DFT results

When Ti4In2C (I41/amd) is calculated with r²SCAN, the principal EFG component V<sub>zz</sub> at the In site is -7.68 ×10²¹ V/m², the In quadrupolar asymmetry parameter η<sub>Q</sub> is 0.85, the magnitude of e²qQ/h at the In site is 143 MHz, the position of the highest-frequency peak in the indium NQR spectrum is 22.4 MHz, the principal EFG component V<sub>zz</sub> at the C site is 0.42 ×10²¹ V/m² and the C quadrupolar asymmetry parameter η<sub>Q</sub> is 0.00.

We ran r²SCAN on MgCo<sub>6</sub>Ge<sub>6</sub> (#191) and found that its principal EFG component V<sub>zz</sub> at the Mg site is -1.10 ×10²¹ V/m², its Mg quadrupolar asymmetry parameter η<sub>Q</sub> is 0.00, its magnitude of e²qQ/h at the Mg site is 5.27 MHz, its position of the highest-frequency peak in the magnesium NQR spectrum is 1.58 MHz, its principal EFG component V<sub>zz</sub> at the Co site is -2.51 ×10²¹ V/m² and its Co quadrupolar asymmetry parameter η<sub>Q</sub> is 0.63.

When filled β-Mn-type Mo<sub>3</sub>Rh<sub>2</sub>N is calculated with r²SCAN, the principal EFG component V<sub>zz</sub> at the N site is 0.49 ×10²¹ V/m², the N quadrupolar asymmetry parameter η<sub>Q</sub> is 0.00, the magnitude of e²qQ/h at the N site is 0.242 MHz and the position of the highest-frequency peak in the nitrogen NQR spectrum is 0.181 MHz.

When MgHf<sub>2</sub>ZrN (#123) is calculated with r²SCAN, the principal EFG component V<sub>zz</sub> at the Mg site is 0.20 ×10²¹ V/m², the Mg quadrupolar asymmetry parameter η<sub>Q</sub> is 0.00, the magnitude of e²qQ/h at the Mg site is 0.971 MHz, the position of the highest-frequency peak in the magnesium NQR spectrum is 0.291 MHz, the principal EFG component V<sub>zz</sub> at the Hf site is -38.6 ×10²¹ V/m² and the Hf quadrupolar asymmetry parameter η<sub>Q</sub> is 0.12.

When CaOs<sub>4</sub>Si<sub>2</sub> (#65) is calculated with r²SCAN, the principal EFG component V<sub>zz</sub> at the Ca site is -2.24 ×10²¹ V/m², the Ca quadrupolar asymmetry parameter η<sub>Q</sub> is 0.08, the magnitude of e²qQ/h at the Ca site is 2.21 MHz and the position of the highest-frequency peak in the calcium NQR spectrum is 0.474 MHz.

When KAlH<sub>4</sub>P<sub>4</sub>O<sub>14</sub> (#2) is calculated with r2SCAN+rVV10, the principal EFG component V<sub>zz</sub> at the K site is -3.56 ×10²¹ V/m², the K quadrupolar asymmetry parameter η<sub>Q</sub> is 0.34, the magnitude of e²qQ/h at the K site is 5.19 MHz, the position of the highest-frequency peak in the potassium NQR spectrum is 2.64 MHz, the principal EFG component V<sub>zz</sub> at the Al site is 0.58 ×10²¹ V/m² and the Al quadrupolar asymmetry parameter η<sub>Q</sub> is 0.37.

When Ta<sub>2</sub>Pt<sub>9</sub>Ag (#123) is calculated with r²SCAN, the principal EFG component V<sub>zz</sub> at the Ta site is -1.36 ×10²¹ V/m², the Ta quadrupolar asymmetry parameter η<sub>Q</sub> is 0.00, the magnitude of e²qQ/h at the Ta site is 104 MHz, the position of the highest-frequency peak in the tantalum NQR spectrum is 22.3 MHz, the principal EFG component V<sub>zz</sub> at the Ag site is 3.53 ×10²¹ V/m² and the Ag quadrupolar asymmetry parameter η<sub>Q</sub> is 0.00.

We ran r²SCAN on K<sub>3</sub>AcU<sub>2</sub>O<sub>9</sub> (#164) and found that its principal EFG component V<sub>zz</sub> at the Ac site is -17.6 ×10²¹ V/m², its Ac quadrupolar asymmetry parameter η<sub>Q</sub> is 0.00, its principal EFG component V<sub>zz</sub> at the U site is 12.6 ×10²¹ V/m² and its U quadrupolar asymmetry parameter η<sub>Q</sub> is 0.00.

We ran r²SCAN on Na<sub>2</sub>BiInS<sub>4</sub> (#10) and found that its principal EFG component V<sub>zz</sub> at the Bi site is 2.92 ×10²¹ V/m², its Bi quadrupolar asymmetry parameter η<sub>Q</sub> is 0.29, its magnitude of e²qQ/h at the Bi site is 29.8 MHz, its position of the highest-frequency peak in the bismuth NQR spectrum is 4.94 MHz, its principal EFG component V<sub>zz</sub> at the In site is 1.42 ×10²¹ V/m² and its In quadrupolar asymmetry parameter η<sub>Q</sub> is 0.21.

We ran r2SCAN+U on AgNiRuF6 (P-31c) and found that its principal EFG component V<sub>zz</sub> at the Ru site is 18.2 ×10²¹ V/m², its Ru quadrupolar asymmetry parameter η<sub>Q</sub> is 0.00, its magnitude of e²qQ/h at the Ru site is 202 MHz, its position of the highest-frequency peak in the ruthenium NQR spectrum is 60.6 MHz, its principal EFG component V<sub>zz</sub> at the F site is -10.3 ×10²¹ V/m² and its F quadrupolar asymmetry parameter η<sub>Q</sub> is 0.86.

When Nb<sub>2</sub>CrMn<sub>5</sub>B<sub>2</sub> (#127) is calculated with r²SCAN, the principal EFG component V<sub>zz</sub> at the Nb site is 4.57 ×10²¹ V/m², the Nb quadrupolar asymmetry parameter η<sub>Q</sub> is 0.81, the magnitude of e²qQ/h at the Nb site is 35.4 MHz, the position of the highest-frequency peak in the niobium NQR spectrum is 5.57 MHz, the principal EFG component V<sub>zz</sub> at the Cr site is -0.18 ×10²¹ V/m² and the Cr quadrupolar asymmetry parameter η<sub>Q</sub> is 0.00.

We ran r2SCAN+U on 3R-AgNiO<sub>2</sub> (#166) and found that its principal EFG component V<sub>zz</sub> at the O site is 1.80 ×10²¹ V/m², its O quadrupolar asymmetry parameter η<sub>Q</sub> is 0.00, its magnitude of e²qQ/h at the O site is 1.11 MHz and its position of the highest-frequency peak in the oxygen NQR spectrum is 0.334 MHz.

We ran r²SCAN on K<sub>3</sub>LiPb<sub>3</sub>O<sub>8</sub> (#166) and found that its principal EFG component V<sub>zz</sub> at the K site is -3.57 ×10²¹ V/m², its K quadrupolar asymmetry parameter η<sub>Q</sub> is 0.46, its magnitude of e²qQ/h at the K site is 5.20 MHz, its position of the highest-frequency peak in the potassium NQR spectrum is 2.69 MHz, its principal EFG component V<sub>zz</sub> at the Li site is 0.089 ×10²¹ V/m² and its Li quadrupolar asymmetry parameter η<sub>Q</sub> is 0.00.

We ran r²SCAN on BeGeAsP (#24) and found that its principal EFG component V<sub>zz</sub> at the P site is -8.66 ×10²¹ V/m² and its P quadrupolar asymmetry parameter η<sub>Q</sub> is 0.68.

When Sr<sub>2</sub>CaMg<sub>6</sub> (#191) is calculated with r²SCAN, the principal EFG component V<sub>zz</sub> at the Sr site is 3.01 ×10²¹ V/m², the Sr quadrupolar asymmetry parameter η<sub>Q</sub> is 0.00, the magnitude of e²qQ/h at the Sr site is 22.2 MHz, the position of the highest-frequency peak in the strontium NQR spectrum is 3.70 MHz, the principal EFG component V<sub>zz</sub> at the Ca site is -0.92 ×10²¹ V/m² and the Ca quadrupolar asymmetry parameter η<sub>Q</sub> is 0.00.

We ran r²SCAN on La2Ni9Ga (Cmmm) and found that its principal EFG component V<sub>zz</sub> at the La site is 7.34 ×10²¹ V/m², its La quadrupolar asymmetry parameter η<sub>Q</sub> is 0.09, its magnitude of e²qQ/h at the La site is 36.6 MHz, its position of the highest-frequency peak in the lanthanum NQR spectrum is 7.83 MHz, its principal EFG component V<sub>zz</sub> at the Ga site is 7.34 ×10²¹ V/m² and its Ga quadrupolar asymmetry parameter η<sub>Q</sub> is 0.73.